First-principles data

Compound & Space group & Method & Cell volume V (100 atoms) [Å³] \\
\hline
Cs2Mg3W4O16 & I-42d, tetragonal & r²SCAN & 1906 \\